First-principles data

MoS₆Te₂W₃ in P3m1, neutral vacancy on the S sublattice (site 4 of 6), 36 atoms per supercell by r2SCAN+rVV10 (remark: doubtful) -> total spin moment per cell 0.160 Bohr magnetons, largest local magnetic moment (spin contribution) 0.036 Bohr magnetons
S₈TiVZr₂ in P3̄m1, neutral H at an interstitial site, 36 atoms per supercell by r2SCAN+D3(BJ) (remark: doubtful: the moment doesn't fit the electron count, so bands are partly filled on this k-mesh) -> total spin moment per cell 3.209 Bohr magnetons, largest local magnetic moment (spin contribution) 1.365 Bohr magnetons
scandium oxyfluoride in Fddd, Sc-site Mg, substituted fraction x = 1/8 by vdW-DF-C09 -> total spin moment per cell 1 Bohr magnetons, largest local magnetic moment (spin contribution) 0.194 Bohr magnetons
silica in C2/m, Si-site Fe (site 1 of 3), substituted fraction x = 1/12 by AM05 -> total spin moment per cell 4 Bohr magnetons, largest local magnetic moment (spin contribution) 3.047 Bohr magnetons
delafossite CuO₂Sc in R3̄m, Cu-site Cd, substituted fraction x = 1/7 by r2SCAN+rVV10 (remark: doubtful) -> total spin moment per cell 0.482 Bohr magnetons, largest local magnetic moment (spin contribution) 0.055 Bohr magnetons
HfS₈TiZr₂ in P3̄m1, S-site P (site 1 of 4), substituted fraction x = 1/24 by rVV10 (remark: doubtful) -> total spin moment per cell 0.118 Bohr magnetons, largest local magnetic moment (spin contribution) 0.030 Bohr magnetons
HfO2 in P42/nmc, Fe substituting for Hf, 25% Fe by LDA (VWN) -> total spin moment per cell 4 Bohr magnetons, largest local magnetic moment (spin contribution) 2.978 Bohr magnetons
sillimanite (Al2SiO5) in Pnma, Ni substituting for Al (6-fold site), 1 in 8 by EV93 -> total spin moment per cell 0.997 Bohr magnetons, largest local magnetic moment (spin contribution) 0.842 Bohr magnetons
orthorhombic magnesium germanium nitride, Ge-site Zn, substituted fraction x = 1/8 by LDA -> total spin moment per cell 1.986 Bohr magnetons, largest local magnetic moment (spin contribution) 0.157 Bohr magnetons
Cl₃CrRb in C2/c, neutral H at an interstitial site, 40 atoms per supercell by r2SCAN+rVV10 (remark: not the ground state) -> total spin moment per cell 31 Bohr magnetons, largest local magnetic moment (spin contribution) 3.576 Bohr magnetons
magnesium orthosilicate in P3̄m1, Si-site Mn, substituted fraction x = 1/6 by PBEsol+U -> total spin moment per cell 3 Bohr magnetons, largest local magnetic moment (spin contribution) 2.957 Bohr magnetons
rock-salt tin telluride in Fm3̄m, Sn-site Nb, substituted fraction x = 1/16 by HISS -> total spin moment per cell 3 Bohr magnetons, largest local magnetic moment (spin contribution) 2.329 Bohr magnetons